Task: estimate the PET-OMat-S (machine-learned potential) result for monoclinic Ga2PAs in Cm.
Answer: unit cell volume 534.8 Å³ and number of formula units Z 6

Task: estimate the BLYP result for C15 ZrMo2.
Answer: unit cell volume 456.7 Å³ and number of atoms in the cell 24